At the r²SCAN+rVV10 level, monoclinic In1 Se3 Si1 (#12) shows an energy above the ground-state hull of 112 meV per atom, a cohesive energy of the solid of 3.62 eV per atom and a density of 4.98 g/cm³.
According to r²SCAN+rVV10, a Rh(001)/rutile-type IrO2(101) stack has a work of separation of 3.39 J m⁻², a W_adh (upper limit 2 × metal surface energy) of 3.39 J m⁻², an equilibrium wetting angle θeq of 84 ° and an equilibrium interface separation deq of 1.53 Å.
According to r²SCAN with HSE06 band edges, a N-on-O substitution (NO) in double perovskite Sr2DyNbO6 (lattice site 4e (0.35, 0.23, 0.05), growth environment where the defect forms most readily) has a formation energy (EF = Eg/2) of 1.81 eV.
According to DFT (r2SCAN), Fe2NiAl (P4/mmm) has a Fe 3d PDOS at EF (states/eV/Fe atom) of 0.80, a Ni 3d PDOS at EF (states/eV/Ni atom) of 0.74 and an Al 3p PDOS at EF (states/eV/Al atom) of 0.28.
According to PET-OMAD-S (machine-learned potential), Y2HfTi3Ir4 (C222) (-0.8% uniaxial strain along [100]) has a lowest optical phonon frequency at Γ (imaginary shown as negative) of 62.16 cm^-1.
At the DFT (r2SCAN) level, a (001)-oriented surface of tetragonal Mn2 Pd3 (#139) (film thickness 15.5 Å) (remark: not the ground state) shows a workfunction of 4.56 eV.
At the r²SCAN+D3(BJ) level, orthorhombic C3H20N4O10 (#42) (under 1 GPa pressure) shows a lowest optical phonon frequency at Γ (imaginary shown as negative) of 69.85 cm^-1.
According to the study of doping limits (r²SCAN+rVV10, against HSE06's band edges), Ca2Cu2HfS5 (C2/m) has an EC − EF at the n-type doping limit of -0.04 eV and a p-type Fermi-level pinning energy above the valence-band maximum of 0.24 eV.
At the DFT (r2SCAN) level, amorphous Hf0.5Sc0.5O1.5N0.17 on 4H-SiC (remark: a learned potential made the glass) shows a dielectric layer mass density of 6.571 g/cm³ and a gate dielectric optical permittivity ε_opt of 4.363.
According to DFT (r2SCAN), a (100)-oriented surface of tetragonal Ir3 Y5 (#130) (top layer Y, then Ir) has a mean of the two principal surface stresses (tension positive) of 0.0 N/m.
According to HSE06+D3, hexagonal Se1 Te1 W1 (#187) has a formation energy from the elements of -0.35 eV per atom.
According to DFT (r2SCAN), cubic Co1 Fe1 Sc1 Zr1 (#216) has a 11 component of the elastic stiffness tensor in Voigt notation of 229 GPa, a 12 component of the elastic stiffness tensor in Voigt notation of 55.3 GPa and a 44 component of the elastic stiffness tensor in Voigt notation of 55.4 GPa.
In the lab, Gd(NO3)3·6H2O (P-1) shows a formation enthalpy of -3038 kJ/mol for Gd(NO3)3(H2O)6, or -1.016 eV/atom (triclinic). At the r²SCAN+rVV10 level, Gd(NO3)3·6H2O (P-1) shows a formation energy from the elements of -1.09 eV per atom.
According to PBEsol+DMFT, tetragonal Cu3 Ti2 (#129) (applied [100]–[001] shear of +3.38%) has a max. long-lived d moment (PM state) of 0.349 μ_B, a largest unscreened (instantaneous) d-shell local moment of 1.697 μ_B and a quasiparticle mass renormalisation of 1.374.
At the r²SCAN+rVV10 level, orthorhombic Al1 Ba2 S5 Sc1 (#36) (at a temperature of 600 K) shows a percentage ratio of third-order to harmonic forces under classical thermal sampling of 26, a percentage of the inverse lifetime of heat-carrying phonons due to four-phonon collisions of 12 and a percent of lattice heat conduction due to interband phonon tunneling of 13.
According to DFT (r2SCAN), tetragonal As1 Ba2 Cu4 Sb3 (#115) has an ε″ (interband, 0.5 eV) of 50, an ε″ (interband, 0.75 eV) of 26, an ε″ (interband, 1 eV) of 11, an ε″ (interband, 1.25 eV) of 6.5, an ε″ (interband, 1.5 eV) of 5.5 and an ε″ (interband, 2 eV) of 5.8.
At the DFT (r2SCAN) level, tetragonal Ge4 Pt3 Rh1 Sr2 (#115) shows a mean atomic volume of 19.4 Å3/atom.
According to DFT (r2SCAN), tetragonal Bi1 Ga2 Mg4 (#119) has a shortest Mg–Ga distance of 2.82 Å and a shortest Mg–Bi distance of 3.06 Å.
At the r²SCAN+SOC level, n-type conduction in monoclinic Mg1 O16 W4 Zn3 (#3) shows a Seebeck coefficient (1e+18 cm⁻³ doping, 300 K) of -574 μV/K, a Seebeck coefficient (1e+19 cm⁻³ doping, 300 K) of -377 μV/K, a Seebeck coefficient (1e+20 cm⁻³ doping, 300 K) of -193 μV/K and a Seebeck coefficient (1e+21 cm⁻³ doping, 300 K) of -67 μV/K.
At the DFT (r2SCAN) level, columbite-type magnesium niobate (at a temperature of 600 K) shows an a-axis lattice thermal conductivity of 2.9 W m⁻¹ K⁻¹, a κL along b of 2.7 W m⁻¹ K⁻¹ and a κph ∥ c of 4.3 W m⁻¹ K⁻¹.
At the DFT (r2SCAN) level, the (001) surface of Cs5Cd2Tl11 (Amm2) (ending in Tl over 2 Cs, Tl, 2 Tl, 2 Cs, 2 Tl (out of CsTl2) and 2 Cd and, on the other side, ending in Cs (out of CsTl2) over Tl, 2 Tl and 2 Tl) shows an average surface energy of the two slab faces of 0.25 J m⁻² and an average isotropic surface stress (positive = tensile) of 0.2 N/m.
At the r²SCAN+rVV10 level, melt-quenched amorphous Hf0.67Si0.27Ti0.06O2 (remark: a learned potential made the glass; this method failed its lab check; its conductivities tend to be low) shows a diffuson thermal conductivity (Allen-Feldman) at 300 K of 0.689 W m⁻¹ K⁻¹ and a heat diffusivity at 300 K of 0.299 mm²/s.
According to DFT (r2SCAN), rhombohedral Am1 La1 O4 (#166) has a magnetic moment at the Am site of 4.21 μ_B.
Measurements on Cd1 Ge2 Na2 S6 (Cc) find a density of 3.121 g/cm³ (monoclinic, calculated from X-ray cell). At the DFT (r2SCAN) level, monoclinic Cd1 Ge2 Na2 S6 (#9) shows an energy above the ground-state hull of 0.0 meV per atom, a cohesive energy of the solid of 3.43 eV per atom and a density of 3.07 g/cm³.